Computed values

* L12 MnPd3 [Pm-3m]: GGA-PBEsol volume of the conventional unit cell 57.26 Å³, number of atoms in the cell 4